trigonal EuGdH6Na in P3, No. 143; r²SCAN; total spin moment 14.00 μB per formula unit